DFT results

DFT-r2SCAN gives Zr2Pt2Au [P4/mbm] an average interband contribution to Im(ε) in the 800–2500 nm range of 35.
r2SCAN+U shifted to the HSE06 gap predicts that F$_{9}$Na$_{3}$NiZn$_{2}$ [P-3m1] has a zero-frequency electronic refractive index of 1.44, a high-frequency dielectric constant of 2.07, an index of refraction n for 589 nm light of 1.45, an optical birefringence (λ → ∞) of 0.001, a birefringence value (Δn) at λ = 589 nm of 0.001 and an Abbe number of 70.